Within PBEsol, CuSiSbS (R3m) is found to have a lowest optical phonon at the zone centre (negative if imaginary) of 56.51 cm⁻¹, a mean linear thermal expansion coefficient at 300 K of 8.444 10⁻⁶/K, a thermal expansion coefficient across the c axis at 300 K of 8.722 10⁻⁶/K, a thermal expansion coefficient along the c axis at 300 K of 7.888 10⁻⁶/K, a mean Grüneisen parameter at 300 K of 1.027 and a heat capacity at constant pressure at 300 K of 90.40 J/(mol K).
Within PBEsol, Sc2AsSe (Pmmn) is found to have a lowest optical phonon at the zone centre (negative if imaginary) of 86.97 cm⁻¹, a mean linear thermal expansion coefficient at 300 K of 11.39 10⁻⁶/K, a mean Grüneisen parameter at 300 K of 1.553, a heat capacity at constant pressure at 300 K of 95.92 J/(mol K) and an entropy at 298.15 K of 125.04 J/(mol K).